* YPd5Al2 intermetallic (I4/mmm), (1 0 0)-oriented surface, 10.2 Å thin film: BEEF-vdW (remark: doubtful: it includes the strain energy of another functional's geometry) surface energy 1.5 J/m2
* In2PBi(1 1 0) slab (I-42d), 4.5 Å thin film: DFT (LDA) surface energy 0.5 J/m2
* Ti2Ni2IrPdAl2 (P-4m2): DFT-r2SCAN shear modulus 52.1 GPa, Young's modulus 143 GPa, Poisson ratio 0.37, density 8.59 g/cm³, hydrostatic bulk modulus 190 GPa, universal anisotropy index 4.7
* CdIn2SiAs4 (I-42m), electrons as charge carriers: HSE06 + SOC Seebeck coefficient at 900 K (doping 1e+18 per cm³) -297 μV/K, Seebeck coefficient at 900 K (doping 1e+19 per cm³) -132 μV/K
* silver copper zinc fluoride (Ag2CuZnF6) (P21/c): DFT-r2SCAN formation energy -1.8 eV/atom
* bismuth platinate pyrochlore, electrons as charge carriers: HSE06 + SOC highest power factor over relaxation time (300 K) 28 ×10¹⁰ W/(m K² s), highest power factor over relaxation time (600 K) 36 ×10¹⁰ W/(m K² s), highest power factor over relaxation time (900 K) 39 ×10¹⁰ W/(m K² s)
* BiMg2SbO6 (R3): DFT-r2SCAN density 6.61 g/cm³, energy above competing phases 40 meV/atom, cohesive energy 4.59 eV/atom
* In4SeS5 (Pmmn): r2SCAN+rVV10 mean Bader charge (In) 1.39 e, mean Bader charge (Se) -0.78 e, mean Bader charge (S) -0.95 e